[DFT-r2SCAN] Ta3VCrN5 (space group R3m): unit cell volume (hexagonal axes, 30 atoms) = 303.6 Å³
[DFT-HSE06] tetragonal Ba₂LuNbO₆ (barium lutetium niobium oxide) (space group No. 87): unit cell volume (Z = 2) = 293.6 Å³
[rev-vdW-DF2] trigonal InGaSe₂ (indium gallium selenide) (space group No. 156): unit cell volume = 327.5 Å³, number of formula units Z = 3
[MEAM (force field)] tetragonal Mn-Fe-Co compound MnFe₂Co₃ (space group No. 123): unit cell volume (Z = 1) = 69.33 Å³
[DFT-r2SCAN] monoclinic yttrium titanium tantalate (space group No. 8): unit cell volume = 232.6 Å³, number of atoms in the cell = 18
[r2SCAN+rVV10] monoclinic ordered Rb₁.₂₅Na₀.₇₅Te (space group No. 6): unit cell volume (12 atoms) = 455.3 Å³
[HSEsol] pyrophanite (MnTiO3) (space group R-3): unit cell volume (hexagonal axes) = 316.2 Å³, number of formula units Z = 6, volume per atom = 10.54 Å³
[DFT-PBEsol] rhombohedral CInNbS (space group No. 160): unit cell volume (hexagonal axes, Z = 3) = 201.3 Å³
[DFT-r2SCAN] orthorhombic Ca-Au compound CaAu (space group No. 63): unit cell volume (8 atoms) = 201.2 Å³
[DFT-r2SCAN] trigonal Cs₂PuF₆ (cesium plutonium fluoride) (space group No. 164): unit cell volume = 186.4 Å³, number of atoms in the cell = 9
[r2SCAN+rVV10] monoclinic Ba₂CdBiP (barium cadmium bismuth phosphide) (space group No. 11): unit cell volume = 364.1 Å³, number of formula units Z = 2
[rVV10] triclinic C₉H₆AuClN₃PS₃ (space group No. 2): unit cell volume (Z = 2) = 667.9 Å³